Computed values

orthorhombic SnAu2Na3 [Fmm2] by r²SCAN => unit cell volume (24 atoms) 559.2 Å³
tetragonal ZnMgSi2N4 [I-4] by PET-OMAD-S+D3(BJ) (machine-learned potential) => unit cell volume 163.7 Å³, number of formula units Z 2
orthorhombic AgCsCl2 by r²SCAN => unit cell volume (Z = 4) 481.3 Å³, volume per atom 30.08 Å³
orthorhombic Mo6TaZr [Amm2] by r2SCAN+SOC => unit cell volume 263.6 Å³, number of formula units Z 2, volume per atom 16.47 Å³
trigonal SnTl2STe2 [P3m1] by PBEsol => unit cell volume (Z = 1) 171.5 Å³
monoclinic MgY4Se3S4 [Cm] by r²SCAN => unit cell volume (Z = 2) 627.8 Å³
pseudobrookite Ti2MgO5 by N12 => unit cell volume (Z = 4) 356.4 Å³
orthorhombic Sn2ZrHfO8 [Pmm2] by PBEsol => unit cell volume 245.4 Å³, number of atoms in the cell 12, volume per atom 20.45 Å³
C15 ZrCo2 [Fd-3m] by vdW-DF-cx => unit cell volume (Z = 8) 317.0 Å³
Mn2Pt3Al [Cmmm] by r²SCAN => unit cell volume (24 atoms) 350.9 Å³
cubic NiHg [Pm-3m] by vdW-DF2 => unit cell volume 35.44 Å³, number of formula units Z 1
B2 RbBr by PBEsol => unit cell volume 67.54 Å³, number of atoms in the cell 2
C4Si [R-3m] by PBEsol => unit cell volume (hexagonal axes, 30 atoms) 225.8 Å³, volume per atom 7.525 Å³
monoclinic Pt3TeSSe4 [Cm] by PET-OMat-S (machine-learned potential) (remark: doubtful: it relaxed to a cell whose proportions differ from the given one's by over 8%) => unit cell volume 401.8 Å³, number of formula units Z 2
tetragonal Au4PdMg5 [P4/mmm] by r²SCAN => unit cell volume (Z = 1) 171.3 Å³
tetragonal perovskite TiBaO3 by PBEsol => unit cell volume 63.78 Å³, number of formula units Z 1
Ta2Nb2AsP3 [C2] by PET-OMAD-S (machine-learned potential) => unit cell volume (16 atoms) 254.9 Å³
orthorhombic Ir18Sr4Ba2Na3K3Ge18 [Cmm2] by r²SCAN => unit cell volume (96 atoms) 1999 Å³, volume per atom 20.82 Å³
monoclinic Au5Ag2Cu4 [C2/m] by r²SCAN => unit cell volume 338.4 Å³, number of atoms in the cell 22
tetragonal Ga7Ir2Sc [I4/mmm] by r²SCAN => unit cell volume 340.6 Å³, number of formula units Z 2
monoclinic Ta2Gd2O7Cl2 [C2/m] by PBE+U => unit cell volume (26 atoms) 382.7 Å³, volume per atom 14.72 Å³
tetragonal In3Mg2N2 [I4/mmm] by r2SCAN+rVV10 => unit cell volume (14 atoms) 273.3 Å³
orthorhombic Ta2SiGe3 [Amm2] by r²SCAN => unit cell volume (12 atoms) 188.4 Å³, volume per atom 15.70 Å³
orthorhombic PbGeS2 [Amm2] by rev-vdW-DF2 => unit cell volume (8 atoms) 182.1 Å³